Simulation summary

At the r2SCAN+rVV10 level, amorphous Ge50Si20Se30 (remark: a learned potential made the glass; this method failed its lab check; its conductivities tend to be low) shows a harmonic Allen-Feldman heat conductivity at room temperature of 0.261 W/m·K and a thermal diffusivity at room temperature of 0.168 mm²/s.

At the r2SCAN+U+rVV10 level, CsZnVCl6 (C2) shows a ⟨q_Bader⟩(Cs) of 0.90 e, a ⟨q_Bader⟩(Zn) of 1.24 e, a ⟨q_Bader⟩(V) of 1.79 e and a ⟨q_Bader⟩(Cl) of -0.65 e.

According to DFT-LDA, Ti2Si (I4/mcm) (remark: doubtful: it includes the strain energy of another functional's geometry) has an E_form of -0.7 eV atom⁻¹.

According to BEEF-vdW, CuSO4·5H2O (P-1, No. 2) has an E_form of -1.0 eV atom⁻¹. When it is measured, the formation enthalpy is -2280 kJ/mol for CuSO4(H2O)5 (triclinic).